r²SCAN+rVV10 shifted to the HSE06 gap run on Ge2IF3 in C2221, No. 20 finished: refractive index for 589 nm light polarised parallel to the a-axis = 2.29, refractive index n along [010] at λ = 589 nm = 2.18, index of refraction along c at a wavelength of 589 nm = 2.32
r²SCAN+rVV10 shifted to the HSE06 gap run on GdSiTe3 in R-3 finished: refractive index at 589 nm (E ⊥ c) = 3.64, index of refraction along c at a wavelength of 589 nm = 3.09
r²SCAN+U shifted to the HSE06 gap run on V3Na2F8 in C2/m, No. 12 finished: refractive index at 589 nm normal to the bc plane = 1.45, refractive index n along [010] at λ = 589 nm = 1.49, index of refraction along c at a wavelength of 589 nm = 1.49
r²SCAN+rVV10 shifted to the HSE06 gap run on MnBiCsSe3 in Cmcm, No. 63 finished: refractive index for 589 nm light polarised parallel to the a-axis = 3.26, refractive index n along [010] at λ = 589 nm = 2.85, index of refraction along c at a wavelength of 589 nm = 2.97